{"compound": "RbIF2", "space_group": "R-3m, no. 166", "method": "r²SCAN", "energy above the hull (EAH) [meV/atom]": 25, "cohesive energy of the solid [eV per atom]": 2.93, "density [g/cm3]": 3.61, "energy of formation including the spin-orbit interaction [eV per atom]": -1.989}
{"compound": "half-Heusler MgAuSn", "method": "LDA", "formation energy [eV per atom]": -0.51}
{"compound": "Sc4AsTe4", "space_group": "C2/m", "system": "(101) surface, ending in Sc4AsTe4 over Sc4AsTe4", "method": "r²SCAN+rVV10", "half the trace of the surface stress tensor (tensile positive) [N/m]": 0.9}
{"compound": "NaPrTe2", "space_group": "Fd-3m, no. 227", "system": "self-trapped hole (STH)", "method": "r²SCAN+rVV10", "remark": "no self-trapped carrier was found", "trapping energy E_trap [eV]": 0.00}
{"compound": "ordered Sc0.5Al0.5N", "space_group": "C2/m, no. 12", "system": "Ge-for-Al substitution (site 3 of 3), 1/8 substitution", "method": "r²SCAN", "substitution energy E_sub [eV]": 4.20}
{"compound": "Fr2MgZn3F12", "space_group": "R-3m, no. 166", "method": "r²SCAN", "ħω_p [eV]": 1.25, "rms band velocity at the Fermi level [×10⁵ m/s]": 1.82, "ρλ [×10⁻¹⁶ Ω m²]": 61.9, "ħω_p,min [eV]": 0.81, "maximum Drude plasma frequency [eV]": 1.42, "ρλ along the most favorable axis [×10⁻¹⁶ Ω m²]": 49.5}
{"compound": "LuNpO4", "space_group": "P4/mmm, no. 123", "method": "r²SCAN+U", "energy above the hull (EAH) [meV/atom]": 51, "density [g/cm3]": 10.75}
{"compound": "YAg(IO3)4", "space_group": "Cc, no. 9", "method": "r²SCAN+rVV10", "volume [Å³/atom]": 14.9}
{"compound": "Zr4NiAg", "space_group": "P4/mcc, no. 124", "method": "r²SCAN", "ħω_p [eV]": 2.57, "rms band velocity at the Fermi level [×10⁵ m/s]": 2.23, "ρλ [×10⁻¹⁶ Ω m²]": 18.0, "ħω_p,min [eV]": 2.28, "maximum Drude plasma frequency [eV]": 3.06, "ρλ along the most favorable axis [×10⁻¹⁶ Ω m²]": 12.9}
{"compound": "orthorhombic PtGe(011)/monoclinic Nb2O5(100) interface", "method": "r²SCAN+rVV10", "shortest nearest-neighbour distance across the interface [Å]": 1.85, "dipole-induced potential shift at the interface [eV]": -0.07}
{"compound": "MoRhP", "space_group": "P-62m, no. 189", "method": "r²SCAN", "average net Bader charge per Mo atom [e]": 0.88, "average net Bader charge per Rh atom [e]": -0.39, "average net Bader charge per P atom [e]": -0.49}
{"compound": "CsLaPb2O6", "space_group": "P4/mmm, no. 123", "method": "r²SCAN", "density [g/cm3]": 8.297, "average nearest-neighbor distance [Å]": 2.307, "lattice parameter along the a axis [Å]": 4.260, "c-axis lattice parameter [Å]": 8.625, "average Pb-site bond length (6 nearest neighbors) [Å]": 2.169}